Simulation summary

According to MS1, MnNi₆Al in P4/mmm, #123 has a total magnetic moment per formula unit of 6.65 μB.
According to LDA, Mn₂PtPd₅ in P4/mmm, #123 (remark: another spin order may be lower) has a magnetic moment of 8.64 μB/formula unit.
According to PBEsol, ZrTiAl in P6₃/mmc, #194 has a total magnetic moment of 0.00 μB per formula unit.
According to r2SCAN, Y2VGa6 in P-3m1 has a magnetic moment of 0.00 μB per formula unit.
According to r2SCAN, Ti₁₁Co₄Ga₉ in Cmmm, #65 (remark: the magnetic order is undecided) has a net moment per formula unit of 1.45 μB.
According to r2SCAN, Sc₂Rh₃Bi₂ in I4/mmm, #139 has a magnetic moment of 0.00 μB per formula unit.
At the r2SCAN level, MgMo₂O₇ in P2₁/c, #14 shows a total magnetic moment per formula unit of 0.00 μB.
At the HSE06+D3 level, LiCd₂InTe₄ in I4̄, #82 shows a magnetic moment of 0.00 μB per formula unit.
At the r2SCAN level, RuSi15C16 in I-43m shows a magnetic moment of 0.00 μB per formula unit.
At the r2SCAN level, PdAlSi in F-43m shows a net magnetic moment of 0.00 μB/formula unit.
According to r2SCAN, B2 SmRh (remark: 4f moments left out) has a magnetic moment per formula unit of 0.00 μB.
According to r²SCAN+rVV10, HgSiSe₃ in C222₁, #20 has a total spin moment of 0.00 μB per formula unit.
At the mTASK level, Mg₂FeGa₃ in Cmcm, #63 shows a magnetic moment per formula unit of 2.31 μB.
According to PBEsol, Lu₂Ir₂Al in Immm, #71 has a total magnetic moment of 0.00 μB per formula unit.
At the r²SCAN+rVV10 level, Bi₂AlO₅ in C2/c, #15 shows a magnetic moment of 0.00 μB/formula unit.
At the HSE12 level, Eu₂CN₂Cl₂ in C2/m, #12 shows a total spin moment per formula unit of 14.0 μB.
According to r²SCAN+rVV10, Zr2CSe MAX phase in P63/mmc has a magnetic moment of 0.00 μB/formula unit.
According to r2SCAN, Pr3Ta2N6 in I4/mmm (remark: 4f moments left out) has a net magnetic moment of 0.00 μB per formula unit.
At the r2SCAN level, ThHg₂Sn in I4/mmm, #139 shows a M_tot per f.u. of 0.00 μ_B.
At the r²SCAN+rVV10 level, InTe₂ in Cmce, #64 shows a total spin moment of 0.00 μB per formula unit.
According to r²SCAN+rVV10, Zr₅Se₈ in Cm, #8 has a total spin moment of 0.00 μB/formula unit.
At the MS2 level, MgIr2CoC in P4/mmm (remark: another spin order may be lower) shows a total magnetic moment of 1.61 μB/formula unit.
At the r2SCAN level, MgMnBi in F4̄3m, #216 (remark: another spin order may be lower) shows a M_tot per f.u. of 4.16 μ_B.
At the r2SCAN level, MgInCl₃ in R3m, #160 shows a magnetic moment per formula unit of 0.00 μB.